According to PET-OMat-S (machine-learned potential), Al4MnCu (P4/mmm) has a min. optical phonon freq. at Γ (imag. as negative) of 151.4 cm^-1.
At the HISS+SOC level, BaNb2O6 (C2/m) (-2.4% uniaxial strain along [001]) shows a min. optical phonon freq. at Γ (imag. as negative) of 85.10 cm^-1.
According to PBEsol, CoBiSe (Pmn21) (on the lattice of CoBiTe) has a min. optical phonon freq. at Γ (imag. as negative) of 72.58 cm^-1.
At the PBEsol level, rutile MgF2 (-2% biaxial strain in the (001) plane) shows a min. optical phonon freq. at Γ (imag. as negative) of 67.18 cm^-1.
According to r2SCAN, Mg3V2O8 (Cmce) (+1.5% biaxial strain in the (100) plane, other dimensions held) has a min. optical phonon freq. at Γ (imag. as negative) of 144.3 cm^-1, a relative permittivity εr (electronic contribution, averaged over directions) of 3.529 and a polarization-averaged long-wavelength refractive index of 1.879.
At the PBEsol level, AlBN2 (P3m1) shows a min. optical phonon freq. at Γ (imag. as negative) of 301.7 cm^-1, a mean phonon thermal conductivity κph at a temperature of 300 K of 31.96 W/mK, a 300 K lattice thermal conductivity (LTC) transverse to the c axis of 26.68 W/mK, a lattice contribution to the c-axis thermal conductivity at 300 K of 42.52 W/mK and an average lattice thermal conductivity of the isotopically pure crystal at 300 K of 32.24 W/mK.
According to MACE-MPA-0 (machine-learned potential), CrFe2Co (I-4m2) has a min. optical phonon freq. at Γ (imag. as negative) of 113.2 cm^-1.
According to PBEsol, Cd5MnPt6 (Immm) has a min. optical phonon freq. at Γ (imag. as negative) of 70.37 cm^-1.
At the PBEsol level, Al3P2Sb (I-4m2) shows a min. optical phonon freq. at Γ (imag. as negative) of 77.52 cm^-1, a mean phonon thermal conductivity κph at a temperature of 300 K of 25.43 W/mK, a 300 K lattice thermal conductivity (LTC) transverse to the c axis of 30.65 W/mK and an average lattice thermal conductivity of the isotopically pure crystal at 300 K of 25.73 W/mK.
At the rVV10 level, MgGeSe2 (P63mc) shows a min. optical phonon freq. at Γ (imag. as negative) of 14.71 cm^-1.
According to r2SCAN, CuGeAsSe (R3m) has a min. optical phonon freq. at Γ (imag. as negative) of 56.57 cm^-1.
At the PBEsol level, RbIn2ClBr2 (I4/mmm) (on the lattice of KIn2ClBr2) shows a min. optical phonon freq. at Γ (imag. as negative) of 14.28 cm^-1, a relative permittivity εr (electronic contribution, averaged over directions) of 5.513 and a polarization-averaged long-wavelength refractive index of 2.348.
At the r2SCAN+D3(BJ)-ATM level, KAg3TiSe4 (P-43m) shows a min. optical phonon freq. at Γ (imag. as negative) of 30.90 cm^-1, a relative permittivity εr (electronic contribution, averaged over directions) of 5.199, a polarization-averaged long-wavelength refractive index of 2.280 and an extraordinary minus ordinary refractive index of 0.000.
At the r2SCAN level, In2AlGaB2N6 (P1) shows a min. optical phonon freq. at Γ (imag. as negative) of 118.6 cm^-1, a relative permittivity εr (electronic contribution, averaged over directions) of 5.406 and a polarization-averaged long-wavelength refractive index of 2.325.
At the PET-OMat-S (machine-learned potential) level, Sc2TeS (R3m) shows a min. optical phonon freq. at Γ (imag. as negative) of 137.8 cm^-1.
At the PET-OMat-S (machine-learned potential) level, CuNbAl2 (P4/mmm) shows a min. optical phonon freq. at Γ (imag. as negative) of 132.7 cm^-1.
At the Stillinger-Weber (force field) level, CdHg5S2Te4 (P3m1) shows a min. optical phonon freq. at Γ (imag. as negative) of 20.44 cm^-1.
At the PET-OMat-S (machine-learned potential) level, Y2AlC (R-3m) shows a min. optical phonon freq. at Γ (imag. as negative) of 129.0 cm^-1.
At the SevenNet-0+D3(BJ) (machine-learned potential) level, SrLa2O2F4 (I4/mmm) shows a min. optical phonon freq. at Γ (imag. as negative) of 18.37 cm^-1.
At the r2SCAN level, SrNi (P63/mmc) shows a min. optical phonon freq. at Γ (imag. as negative) of 55.83 cm^-1.
According to r2SCAN, Na2CaHfTe4 (P2/m) (-2.4% biaxial strain in the (001) plane, other dimensions held) has a min. optical phonon freq. at Γ (imag. as negative) of 51.71 cm^-1.
At the SOGGA level, In5As4Sb (I-4m2) shows a min. optical phonon freq. at Γ (imag. as negative) of 31.00 cm^-1.
According to PET-OMat-S+D3(BJ) (machine-learned potential), Be2SnGeP4 (I-4) (-1.5% biaxial strain in the (001) plane, other dimensions held) has a min. optical phonon freq. at Γ (imag. as negative) of 112.5 cm^-1.
At the PET-OMAD-S (machine-learned potential) level, Cd2Mg3S3Se2 (Imm2) shows a min. optical phonon freq. at Γ (imag. as negative) of 35.52 cm^-1.
At the PBEsol level, BaAu2InS4 (I222) shows a min. optical phonon freq. at Γ (imag. as negative) of 43.14 cm^-1.
According to r2SCAN, Zn8SeTe7 (P3m1) (-3% biaxial strain in the (10-10) plane, other dimensions held) has a min. optical phonon freq. at Γ (imag. as negative) of 20.08 cm^-1.
According to PBEsol, Hf3C2N (P-3m1) has a min. optical phonon freq. at Γ (imag. as negative) of 104.4 cm^-1.
According to HSE06+D3(BJ), GeBiTe3 (R-3) (+3% uniaxial strain along [1-100]) has a min. optical phonon freq. at Γ (imag. as negative) of 32.22 cm^-1.
According to PBEsol, Sr3BPO3 (P63/mmc) has a min. optical phonon freq. at Γ (imag. as negative) of 61.21 cm^-1, a mean phonon thermal conductivity κph at a temperature of 300 K of 2.736 W/mK, a 300 K lattice thermal conductivity (LTC) transverse to the c axis of 2.799 W/mK, a lattice contribution to the c-axis thermal conductivity at 300 K of 2.609 W/mK and an average lattice thermal conductivity of the isotopically pure crystal at 300 K of 2.760 W/mK.
According to HSE06, Ta2Nb3W (R-3m) has a min. optical phonon freq. at Γ (imag. as negative) of 121.8 cm^-1.
At the HSE06 level, hcp Cd shows a min. optical phonon freq. at Γ (imag. as negative) of 41.78 cm^-1.
According to SevenNet-0 (machine-learned potential), CeIrSi3 (I4mm) (on the lattice of LuIrSi3) has a min. optical phonon freq. at Γ (imag. as negative) of 75.92 cm^-1.